r2SCAN+U run on orthorhombic CuNi3O4 (Cmmm) finished: volume per atom = 9 A^3/atom
r²SCAN run on tetragonal La2RuIr3Si4 (P-4m2) finished: magnitude of the Ru quadrupole coupling constant = 98.6 MHz, highest Ru NQR frequency = 29.6 MHz
r2SCAN + spin-orbit coupling run on tetragonal AlPO4 (aluminium orthophosphate) (I-4), free holes (remark: The holes are so heavy that they may hop rather than move in bands, which the calculation assumes) finished: maximum S²σ/τ at room temperature = 16 ×10¹⁰ W/(m K² s), maximum S²σ/τ at 600 K = 24 ×10¹⁰ W/(m K² s), maximum S²σ/τ at 900 K = 24 ×10¹⁰ W/(m K² s)
r²SCAN run on Ca3Rh7Ga2 (R-3m) finished: Im ε_inter at ħω = 0.5 eV = 85, Im ε_inter at ħω = 0.75 eV = 66, Im ε_inter at ħω = 1 eV = 63, Im ε_inter at ħω = 1.25 eV = 53, Im ε_inter at ħω = 1.5 eV = 42, Im ε_inter at ħω = 2 eV = 21